Simulation summary

[r²SCAN+rVV10] amorphous (ZrO2)0.421(HfO2)0.409(Al2O3)0.17 (remark: a learned potential made the glass): ρ = 6.53 g/cm3
[r²SCAN+rVV10] KHC5O4S2 in P21/c: modulus of the hydrogen nuclear quadrupole coupling e²Qq/h = 0.062 MHz, maximum hydrogen nuclear quadrupole resonance (NQR) frequency = 0.054 MHz
[r²SCAN+rVV10] AgNb2Se2S4 in C2/m: electric field gradient Vzz at Se = -10.9 ×10²¹ V/m², asymmetry parameter of the electric field gradient at Se = 0.77
[DFT (r2SCAN)] intermetallic ScPdPt2 in P4/mmm: λ = 0.31, proportion of the total e-ph coupling strength λ carried by the three lowest-lying branches = 44 %, superconducting critical temperature Tc = 0.00 K, anisotropic superconducting transition temperature = 0.00 K, phonon-enhanced Sommerfeld coefficient = 9.4 mJ/(K² mol of formula units), DOS at EF summed over both spin channels = 0.76 per eV per atom
[DFT (r2SCAN)] SrPuB2O6 in R-3: Pu spin moment magnitude (with SOC) = 3.43 μ_B, net μ_spin (SOC) = 3.84 μB per formula unit
[hybrid DFT (HSE06)] SnGeO2F4 in P-1: volume per atom = 12.5 Å3/atom
[PET-MAD-S 1.6 (machine-learned potential)] SnRbS2F in P21/m: lowest ω_opt(Γ) (< 0 if imaginary) = 28.72 1/cm
[r²SCAN+rVV10] barium magnesium bismuth antimonide (BaMgBiSb) in I4/mmm: mean Bader effective charge QB of Ba = 1.28 e, mean Bader effective charge QB of Mg = 1.51 e, mean Bader effective charge QB of Bi = -2.17 e, mean Bader effective charge QB of Sb = -0.62 e
[HSE06 + spin-orbit coupling] Zn2Si2AsP3 in C2: intrinsic S at 900 K = -132 uV/K
[BLYP] B2 ScCu in Pm-3m: E_f = -0.36 eV atom⁻¹
[PET-OMat-S (machine-learned potential)] intermetallic HfTiCr4 in F-43m, 1/1 superlattice: VRH shear modulus G = 58.18 GPa, isotropic Young's modulus in the Voigt–Reuss–Hill (VRH) scheme = 158.7 GPa, highest phonon frequency at q = 0 for the cell used in the calculation = 375.3 1/cm, VRH Poisson's ratio = 0.364, aggregate compressional wave velocity VP = 5.658 km s⁻¹, transverse sound velocity vt of the polycrystalline aggregate = 2.616 km s⁻¹
[DFT (r2SCAN)] anticotunnite Mg2Si: avg. Im ε_inter for λ from 800 to 2500 nm = 6.1
[r²SCAN+rVV10] Bi2La4SbSe in P2/m: E_f = -1.59 eV atom⁻¹
[r²SCAN+U] MoSbO5 in P21/c: E_f = -1.68 eV atom⁻¹
[PET-OMat-S (machine-learned potential)] NiYGeSi in Cmcm: lowest ω_opt(Γ) (< 0 if imaginary) = 69.49 1/cm
[MS-PBEl] Co4N in Pm-3m, -1% uniaxial strain along [001]: net spin moment = 1.26 μ_B/atom
[r²SCAN and r²SCAN+rVV10] C6H6NO6PZn in P21/m (remark: has imaginary modes): high-frequency relative permittivity = 2.80, refr. index = 1.67, birefringence = 0.293, sub-gap reflectivity R = 0.063, clamped-ion polarisability = 18.9 Å³ per formula unit, ωLO,max = 3566 1/cm
[r²SCAN+U+rVV10] cesium rubidium cobalt iodide (CsRbCoI4) in P21/m: Co spin moment magnitude (with SOC) = 2.57 μ_B
[DFT (PBEsol)] intermetallic ZrMnPt2 in P4/mmm, constrained to the ZrMnRh2 lattice: electronic DOS in a window of about ±0.4 eV centered on the Fermi energy = 0.908 states/eV per atom, maximum local spin moment = 3.050 μ_B
[DFT (r2SCAN)] intermetallic SrZnSn in P63/mmc: partial DOS of Sr 4d states at EF per eV and Sr atom = 0.23, partial DOS of Zn 3d states at EF per eV and Zn atom = 0.001, partial DOS of Sn 5s states at EF per eV and Sn atom = 0.001, partial DOS of Sn 5p states at EF per eV and Sn atom = 0.058
[DFT (r2SCAN)] LaYCu2GeSi in P3m1: E_f = -0.73 eV atom⁻¹
[DFT (r2SCAN)] Y2GeCl2, neutral Cl_Ge center in a sheet, 45 atoms/cell: thickness excluding van der Waals radii = 6.434 Å, average outward displacement of the defect's nearest neighbors = 0.146 Å, maximum atomic displacement in the host lattice = 0.166 Å
[r²SCAN+rVV10] rubidium lithium lanthanum bromide (RbLiLaBr5) in C2/c: m*_DOS (electrons) = 40 m_0, conduction band effective density of states Nc at 300 K = 6.4e+21 per cm³, gap to the next-higher conduction band = 0.00 eV, mh* = 6.3 m_0, hole DOS mass mdh = 7.6 m_0, 300 K effective density of valence-band states NV = 5.3e+20 per cm³
[DFT (r2SCAN)] intermetallic La4CoAg in P21/m: ΔE_hull = 51 meV per atom, crystal binding energy relative to isolated atoms = 3.96 eV atom⁻¹, mass density = 6.74 g/cm3
[DFT (r2SCAN)] intermetallic ErFeAl in Amm2 (remark: 4f moments left out): net spin moment = 0.24 μ_B/atom; vs lab value: ErFeAl (MgZn2 type, P63/mmc): saturation moment per atom 2.11 μB
[PBEsol+U] barium cadmium rhenium oxide (Ba2CdReO6) in Fm-3m (remark: has imaginary modes; without LO-TO splitting): highest phonon wavenumber at q = 0 (without LO–TO splitting) = 815 1/cm
[DFT (r2SCAN)] intermetallic Y5PtGa2 in Pbam: bare conduction-electron plasma energy Ep = 1.98 eV, lowest principal unscreened plasma frequency = 1.31 eV, position of the lowest plasmon resonance = 12.91 eV, Q_LSP (−ε′/ε″) at 633 nm = 0.16, total solar absorptance of an opaque surface = 45 %, visible light transmittance of a 10 nm film = 30 %
[DFT (r2SCAN)] intermetallic Ca2AgZn3Sn4 in P-4m2: electric field gradient Vzz at Ca = 1.00 ×10²¹ V/m², asymmetry parameter of the electric field gradient at Ca = 0.41, modulus of the calcium nuclear quadrupole coupling e²Qq/h = 0.986 MHz, maximum calcium nuclear quadrupole resonance (NQR) frequency = 0.208 MHz, electric field gradient Vzz at Ag = -3.55 ×10²¹ V/m², asymmetry parameter of the electric field gradient at Ag = 0.00
[DFT (r2SCAN)] copper manganese telluride (Cu3Mn3Te8) in R-3m: E_f = -0.27 eV atom⁻¹
[DFT (r2SCAN)] intermetallic Y3Au in Pnma: partial DOS of Y 4d states at EF per eV and Y atom = 0.95, partial DOS of Au 5d states at EF per eV and Au atom = 0.060
[DFT (LDA)] intermetallic Ta2V3Ni in R-3m: electronic DOS in a window of about ±0.4 eV centered on the Fermi energy = 1.136 states/eV per atom
[DFT (r2SCAN)] intermetallic Nb10Sn7 in P-31m: bare conduction-electron plasma energy Ep = 2.66 eV, lowest principal unscreened plasma frequency = 2.58 eV, position of the lowest plasmon resonance = 17.99 eV, total solar absorptance of an opaque surface = 44 %, visible light transmittance of a 10 nm film = 24 %, spectral extent of optical hyperbolicity = 0.00 eV